{"compound": "Hf2Nb3N5", "space_group": "R-3m", "method": "PET-OMAD-S (machine-learned potential)", "conventional cell volume (hexagonal axes, 30 atoms) [Å³]": 324.6}
{"compound": "GaAlO3", "space_group": "Cm", "method": "SevenNet-l3i5 (machine-learned potential)", "conventional cell volume (Z = 4) [Å³]": 206.1, "volume per atom [Å³]": 10.30}
{"compound": "B4P2AsSb", "space_group": "Pmm2", "method": "r2SCAN meta-GGA", "conventional cell volume (Z = 1) [Å³]": 108.9}
{"compound": "Mn12O5F19", "space_group": "P1", "method": "r2SCAN+U", "conventional cell volume (Z = 1) [Å³]": 434.5}